{"formula": "Pd₃CuAu", "sg": "C2/c", "xc": "r2SCAN", "absorption cross section per particle volume (C_abs/V) for a small sphere immersed in water, 400 to 700 nm [μm²/μm³]": 19, "absorption cross section per particle volume (C_abs/V) for a small sphere immersed in water, 700 to 1350 nm [μm²/μm³]": 3.8}
{"formula": "YRh6Ga5", "sg": "Cmmm", "xc": "r2SCAN", "absorption cross section per particle volume (C_abs/V) for a small sphere immersed in water, 400 to 700 nm [μm²/μm³]": 13, "absorption cross section per particle volume (C_abs/V) for a small sphere immersed in water, 700 to 1350 nm [μm²/μm³]": 5.7}